- CsLi2TlBr6 (space group P1): r²SCAN+rVV10 shifted to the HSE06 gap refractive index at 589 nm (at 26° from b) 2.03, refractive index at 589 nm (at 46° from c) 2.10, refractive index at 589 nm (at 44° from c) 2.12